First-principles data

| Formula | Space group | Functional | Remark | Result | lab value |
|---|---|---|---|---|---|
| Nb2Ti2C3 | R-3m | DFT-r2SCAN | - | density 6.36 g/cm³; energy above competing phases -5 meV/atom; cohesive energy 7.27 eV/atom; states at Fermi level 0.21 per eV per atom | - |
| Cu6I5Br | P3m1 | r²SCAN+rVV10 | - | density 5.97 g/cm³; energy above competing phases 23 meV/atom; cohesive energy 2.99 eV/atom | - |
| Co3Fe2Mn | P4/mmm | OFR2 | - | density 8.43 g/cm³; states at Fermi level 0.23 per eV per atom | - |
| Ba16MnSc7Mo8O48 | Fm-3m | r²SCAN+U | - | density 6.18 g/cm³; energy above competing phases -2 meV/atom | - |
| IrLiAsP | P63mc | DFT-r2SCAN | - | density 8.46 g/cm³; energy above competing phases 227 meV/atom; cohesive energy 4.27 eV/atom; states at Fermi level 0.03 per eV per atom | - |
| geikielite (MgTiO3) | R-3 | DFT-r2SCAN | - | density 3.90 g/cm³; energy above competing phases -20 meV/atom; cohesive energy 6.22 eV/atom | density 3.91 g/cm³ (single crystal, synthetic crystals, specific gravity) |
| aluminum silicon hafnium tantalum oxide glass (Si/(Al+Si+Hf+Ta) = 0.12, Hf/(Al+Si+Hf+Ta) = 0.09, Ta/(Al+Si+Hf+Ta) = 0.07) | - | r²SCAN+rVV10 | a learned potential made the glass | density 4.267 g/cm³; Young's modulus 132.482 GPa; mean coordination of the cations 4.791; mean bond length 1.843 Å; formation energy -3.207 eV/atom | - |
| SiBON glass (20.9 at.% Si, 19.3 at.% B, 37.7 at.% O and 22.1 at.% N) | - | r²SCAN+rVV10 | a learned potential made the glass | density 2.161 g/cm³; Young's modulus 76.760 GPa; mean coordination of the cations 3.456; mean bond length 1.564 Å; formation energy -2.001 eV/atom | - |